r2SCAN with HSE06 band edges gives a neodymium atom occupying a sodium lattice site (Nd_Na) in Rb₂NaAl₆F₂₁ (C2, no. 5) (remark: further charges may be stable; By its imaginary polar vibration the perfect crystal would distort at 0 K, and these numbers are for the undistorted form; 4f levels left out) a transition level above valence band (+2/+1) of 7.79 eV and a transition level below conduction band (+2/+1) of 1.77 eV.
HSE06 predicts that interstitial hydrogen (Hᵢ) in magnesium telluromolybdate (P2₁2₁2, no. 18) has a transition level above valence band (+1/0) of 2.63 eV and a transition level below conduction band (+1/0) of 1.56 eV.
r2SCAN with HSE06 band edges gives a molybdenum atom occupying a vanadium lattice site (Mo_V) in aluminum orthovanadate (C2/m, no. 12) (remark: further charges may be stable) a transition level above valence band (+1/0) of 3.05 eV.
r2SCAN with HSE06 band edges predicts that a beryllium atom occupying a boron lattice site (Be_B) in CaB₄S₇ (Pmn2₁, no. 31) (Wyck. 4b, frac. coords. 0.25 0.17 0.39) (remark: further charges may be stable) has a transition level above valence band (0/-1) of 0.64 eV and a transition level below conduction band (0/-1) of 3.14 eV.
r2SCAN gives a complex of an arsenic vacancy and a magnesium atom occupying a gallium lattice site (V_As–Mg_Ga) in zincblende gallium(III) arsenide (F4̄3m, no. 216) a transition level above valence band (+2/0) of -0.06 eV, a transition level above valence band (0/-1) of 0.76 eV and a transition level above valence band (-1/-2) of 0.87 eV.
HSE06 predicts that K on Ba's site in BaHgSe2 (Pmc21) (site 2a at 0 0.39 0.32) (remark: further charges may be stable) has a transition level above valence band (+1/-1) of 0.11 eV and a transition level below conduction band (+1/-1) of 1.45 eV.
r2SCAN with HSE06 band edges gives interstitial In in Bi3In5S12 (C2/m) (remark: further charges may be stable) a transition level above valence band (+3/+1) of 1.17 eV and a transition level below conduction band (+3/+1) of 0.91 eV.
DD-RSH-CAM predicts that an oxygen vacancy (V_O) in MgZnO₂ (Pmc2₁, no. 26) (2a (0, 0.16, 0.62)) (remark: further charges may be stable) has a transition level above valence band (+2/0) of 3.74 eV and a transition level below conduction band (+2/0) of 2.00 eV.
HSE06 predicts that O vacancy in TbTaO4 (C2/c) (site 8f at 0.24 0.47 0.21) (remark: 4f levels left out) has a transition level above valence band (+2/+1) of 3.50 eV, a transition level below conduction band (+2/+1) of 2.20 eV, a transition level above valence band (+1/0) of 3.85 eV, a transition level below conduction band (+1/0) of 1.86 eV, a transition level above valence band (0/-1) of 5.18 eV and a transition level below conduction band (0/-1) of 0.53 eV.
r2SCAN with HSE06 band edges predicts that a lanthanum atom occupying a barium lattice site (La_Ba) in barytocalcite barium calcium carbonate has a transition level above valence band (+1/-1) of 4.71 eV, a transition level below conduction band (+1/-1) of 2.01 eV, a transition level above valence band (-1/-2) of 5.98 eV, a transition level below conduction band (-1/-2) of 0.74 eV and a transition level above valence band (-2/-3) of 6.32 eV.
r2SCAN with HSE06 band edges predicts that Cl on Se's site in CoPSe (Pbca) (remark: further charges may be stable) has a transition level above valence band (+1/0) of 1.43 eV and a transition level below conduction band (+1/0) of 0.04 eV.
PBE0 gives an yttrium atom occupying a zirconium lattice site (Y_Zr) in HZO (Pc, no. 7) (ordered alloy) a transition level above valence band (0/-1) of 0.96 eV.